Calculated properties

When trigonal SrMg<sub>2</sub>N<sub>2</sub> in #164 is calculated with r2SCAN, the polycrystalline shear modulus in the Voigt-Reuss-Hill approximation is 78.72 GPa, the Young's modulus (Voigt–Reuss–Hill average) is 188.1 GPa, the c<sub>11</sub> is 203.9 GPa, the c<sub>12</sub> is 51.98 GPa and the c<sub>13</sub> is 52.89 GPa.
We ran r2SCAN+rVV10 on monoclinic C<sub>18</sub>H<sub>17</sub>IO<sub>3</sub> in #4 and found that its C 2p orbital occupancy per atom is 2.7, its occupied C 2p band center relative to the valence band maximum is -5.66 eV, its H 1s orbital occupancy per atom is 0.7, its occupied H 1s band center relative to the valence band maximum is -6.17 eV, its O 2p orbital occupancy per atom is 4.5 and its occupied O 2p band center relative to the valence band maximum is -5.03 eV.
When orthorhombic Rh<sub>3</sub>In<sub>2</sub>Ga in #65 is calculated with r2SCAN, the plasma frequency ω<sub>p</sub> is 4.86 eV, the rms band velocity at the Fermi level is 6.69 ×10⁵ m/s, the resistivity–mean free path product (ρλ) is 15.3 ×10⁻¹⁶ Ω m², the smallest intraband plasma frequency is 4.38 eV, the largest principal value of ω<sub>p</sub> is 5.66 eV and the figure of merit ρλ along the optimal transport axis is 10.4 ×10⁻¹⁶ Ω m².
We ran r2SCAN on SrPd in P63/mmc and found that its reflectance (λ = 450 nm) is 38 %, its reflectance (λ = 550 nm) is 40 %, its reflectance (λ = 633 nm) is 38 % and its reflectance (λ = 650 nm) is 38 %.
When triclinic C<sub>30</sub>H<sub>40</sub>N<sub>2</sub>O<sub>2</sub>S<sub>4</sub> in #2 is calculated with r2SCAN+rVV10, the energy above the ground-state hull is 129 meV per atom, the cohesive energy is 4.64 eV atom⁻¹ and the theoretical density is 1.41 g/cm³.
We ran r2SCAN+U on orthorhombic LiMn(HPO<sub>4</sub>)<sub>2</sub> in #18 and found that its VB effective density of states at room temperature is 4.6e+19 cm^-3, its ΔE to next VB (same spin) is 0.63 eV and its absolute energy difference between the majority- and minority-spin VBMs is 0.72 eV.
We ran r2SCAN on orthorhombic VCoNiPt in #47 and found that its stiffness matrix element C<sub>44</sub> is 148 GPa, its stiffness matrix element C<sub>55</sub> is 160 GPa and its stiffness matrix element C<sub>66</sub> is 165 GPa.
When Ca2LaTaO6 in Pc is calculated with r2SCAN, the atomic volume is 13.6 Å³/atom.
When hole carriers in monoclinic Zn<sub>2</sub>TiF<sub>8</sub> in #12 is calculated with r2SCAN+SOC, the thermopower at 600 K for a doping level of 1e+18 cm⁻³ is 828 μV/K, the thermopower at 600 K for a doping level of 1e+19 cm⁻³ is 630 μV/K, the thermopower at 600 K for a doping level of 1e+20 cm⁻³ is 432 μV/K and the thermopower at 600 K for a doping level of 1e+21 cm⁻³ is 234 μV/K.
We ran PBEsol+DMFT on cubic Lu<sub>2</sub>Nb<sub>2</sub>O<sub>7</sub> in #227 and found that its maximum PM-phase persistent d-shell moment is 0.235 μB, its highest instantaneous on-site magnetic moment of the d electrons is 1.431 μB and its quasiparticle mass enhancement is 1.314.
We ran r2SCAN on ScZrIn in P63/mmc and found that its formation enthalpy is -0.42 eV atom⁻¹.
We ran r2SCAN+U on SrMo(PO4)2 in C2/m and found that its formation enthalpy is -2.68 eV atom⁻¹.